First-principles data

Q: What does r2SCAN+rVV10 give for rhombohedral La4ScTe5 (space group R-3m)?
A: The normalized first moment of the occupied Te 5s projected density of states about E_F is -12.34 eV, the tellurium 5p occupation number per atom is 4.4 and the normalized first moment of the occupied Te 5p projected density of states about E_F is -4.09 eV.

Q: What does r2SCAN+rVV10 give for orthorhombic SnTe2Se (space group Cmcm)?
A: The normalized first moment of the occupied Te 5p projected density of states about E_F is -3.08 eV, the selenium 4p occupation number per atom is 4.5 and the normalized first moment of the occupied Se 4p projected density of states about E_F is -3.01 eV.

Task: estimate the r2SCAN+rVV10 result for Y8P3Te4Se (space group R-3m).
Answer: normalized first moment of the occupied Te 5p projected density of states about E_F -3.98 eV, selenium 4p occupation number per atom 4.6 and normalized first moment of the occupied Se 4p projected density of states about E_F -5.08 eV

Q: What does r2SCAN+rVV10 give for rhombohedral LaScSb2 (space group R-3m)?
A: The normalized first moment of the occupied Sb 5s projected density of states about E_F is -8.85 eV, the antimony 5p occupation number per atom is 3.9 and the normalized first moment of the occupied Sb 5p projected density of states about E_F is -2.05 eV.

Task: estimate the r2SCAN+rVV10 result for monoclinic LiCuUTe3 (space group P2_1/m).
Answer: normalized first moment of the occupied Te 5s projected density of states about E_F -11.18 eV, tellurium 5p occupation number per atom 4.5 and normalized first moment of the occupied Te 5p projected density of states about E_F -2.74 eV

Task: estimate the r2SCAN+rVV10 result for monoclinic CuHgUI6 (space group C2).
Answer: normalized first moment of the occupied U 5f projected density of states about E_F -0.45 eV, iodine 5p occupation number per atom 5.3 and normalized first moment of the occupied I 5p projected density of states about E_F -2.84 eV

Task: estimate the r2SCAN+rVV10 result for monoclinic La6AsP5 (space group C2/m).
Answer: normalized first moment of the occupied As 4p projected density of states about E_F -1.45 eV, phosphorus 3p occupation number per atom 4.0 and normalized first moment of the occupied P 3p projected density of states about E_F -1.53 eV

Task: estimate the r2SCAN result for Y8Si3SeS4 (space group R-3m).
Answer: normalized first moment of the occupied S 3p projected density of states about E_F -4.89 eV